DFT results

r2SCAN+rVV10 with HSE06 band edges gives an Ag2BaSnSe4(010) [I222]/RbNdS2(0001) [R-3m] junction (remark: 4f levels left out) a valence band offset (Ag2BaSnSe4 relative to RbNdS2) of -0.61 eV and a conduction band offset (Ag2BaSnSe4 relative to RbNdS2) of -2.82 eV.
r2SCAN + SOC gives electrons in Ca11Si4O18S in I4/mmm a thermopower S with 1e+18 carriers/cm³ at 900 K of -542 μV K⁻¹, a thermopower S with 1e+19 carriers/cm³ at 900 K of -345 μV K⁻¹ and a thermopower S with 1e+20 carriers/cm³ at 900 K of -162 μV K⁻¹.
r²SCAN predicts that tetragonal Pd5GeSi in P4/mmm has a reflectance at 450 nm of 60 %, a reflectance at 550 nm of 60 %, a reflectance at 633 nm of 66 % and a reflectance at 650 nm of 67 %.
HSE06 gives scheelite-type calcium molybdenum oxide a min. optical phonon freq. at Γ (imag. as negative) of 114.5 cm⁻¹.
r²SCAN gives orthorhombic HfTaIr intermetallic in Pmmn a N(E_F) with SOC of 0.62 per eV per atom and a binding energy per atom relative to free atoms (SOC included) of 7.30 eV atom⁻¹.
r²SCAN predicts that Y2CuAuO4 in P-6m2 has a specific heat capacity at constant volume c_V (T = 298 K) of 0.325 J/(g K).
r²SCAN predicts that niobium gallium carbide MAX phase in P6_3/mmc has a reflectance at 450 nm of 48 %, a reflectance at 550 nm of 48 %, a reflectance at 633 nm of 47 % and a reflectance at 650 nm of 47 %.
r²SCAN predicts that In5Sn6 in C2/m has an ε_1 at 633 nm of -32 and an optical dielectric constant (imaginary part, 633 nm) of 29.
r2SCAN+U gives monoclinic strontium iron gold oxide (Sr2FeAuO6) in C2/m a shear elastic modulus of 27.6 GPa, an E-modulus of 78.3 GPa, a Poisson's ratio of 0.42, a ρ of 7.06 g/cm3, a bulk modulus of 160 GPa and a universal elastic anisotropy index of 37.
r2SCAN+U predicts that inverse weberite MnVF5·2H2O has an EFG tensor eigenvalue V_zz for Mn of -2.92 ×10²¹ V/m², a Mn quadrupolar asymmetry parameter η_Q of 0.70, a Mn quadrupolar coupling constant C_Q (absolute value) of 23.3 MHz, a frequency of the uppermost Mn NQR line of 6.48 MHz, an EFG tensor eigenvalue V_zz for V of -9.42 ×10²¹ V/m² and a V quadrupolar asymmetry parameter η_Q of 0.07.
r2SCAN+rVV10 predicts that tetragonal lanthanum protactinium selenide (LaPaSe4) in P4/mmm has an EFG tensor eigenvalue V_zz for La of -2.29 ×10²¹ V/m², a La quadrupolar asymmetry parameter η_Q of 0.00, a La quadrupolar coupling constant C_Q (absolute value) of 11.4 MHz, a frequency of the uppermost La NQR line of 2.44 MHz, an EFG tensor eigenvalue V_zz for Se of -7.43 ×10²¹ V/m² and a Se quadrupolar asymmetry parameter η_Q of 0.66.
r2SCAN+rVV10 predicts that monoclinic ruthenium osmium sulfide (RuOsS4) in P2_1/c has a ρ of 7.83 g/cm3, a formation energy ΔE_cp relative to the most competing phases of -1 meV/atom and a cohesive energy of the solid of 5.20 eV atom⁻¹.